GGA-PBEsol gives Sc2InS (R3m) a volume of the unit cell (hexagonal axes, 12 atoms) of 243.7 Å³. r²SCAN gives Ti3Se2S2Br4 (P2/m) a unit cell volume (Z = 1) of 284.4 Å³. r²SCAN+rVV10 predicts that NbI5 (P-1) has a cell volume V of 462.0 Å³ and a number of atoms in the cell of 12. r²SCAN gives YCO (C2/m) a unit cell volume (12 atoms) of 170.6 Å³ and a volume per atom of 14.22 Å³. LDA gives Al4AsSb3 (Pmm2) a volume of the unit cell of 214.3 Å³ and a number of formula units Z of 1. r²SCAN gives Ca3BeAl6O13 (R3m) a cell volume V (hexagonal axes) of 919.8 Å³, a number of atoms in the cell of 69 and a volume per atom of 13.33 Å³. LDA gives NaInRuH6 (P312) a cell volume of 97.52 Å³ and a number of atoms in the cell of 9. r²SCAN predicts that Hf4BN2 (Cmcm) has a unit cell volume (28 atoms) of 380.5 Å³. rVV10 predicts that FePbO3 (R-3) (remark: doubtful) has a unit cell volume (hexagonal axes) of 440.5 Å³ and a number of atoms in the cell of 30. r²SCAN+SOC predicts that Sc2ZrIn (Pmm2) has a unit cell volume (Z = 1) of 92.59 Å³. r²SCAN+U predicts that Gd3CuO6 (P-1) has a conventional cell volume (Z = 1) of 133.7 Å³. r²SCAN gives MgRhF6 (R-3) a unit cell volume (hexagonal axes) of 292.8 Å³, a number of atoms in the cell of 24 and a volume per atom of 12.20 Å³. MACE-MPA-0 (machine-learned potential) predicts that Y3HfZn4 (P4/mmm) has a cell volume V of 171.8 Å³ and a number of atoms in the cell of 8. GGA-PBEsol gives Rb2AuCuSe2 (C2/m) a volume of the unit cell (Z = 2) of 401.9 Å³ and a volume per atom of 33.49 Å³. LDA gives AlNbRu2 (P4/mmm) a unit-cell volume of 56.59 Å³ and a number of formula units Z of 1. MEAM (force field) predicts that TiNi3Al2 (P-3m1) has a cell volume (6 atoms) of 73.25 Å³.